DFT results

Calculations on ZnHgCd₂Te₄ (space group R3m) with DFT (LDA) yield a volume of the unit cell (hexagonal axes, 24 atoms) of 767.4 Å³ and a volume per atom of 31.97 Å³.
With MS0, we obtain for Hf2Ir (space group P4/mmm) a cell volume (Z = 2) of 110.1 Å³.
With r²SCAN+rVV10, we obtain for yttrium trihydroxide (Y(OH)₃) (space group P2₁) a unit cell volume of 118.4 Å³ and a number of atoms in the cell of 14.
With DFT-PBEsol, we obtain for CsP3 (space group I4/mcm) a unit cell volume (16 atoms) of 566.9 Å³.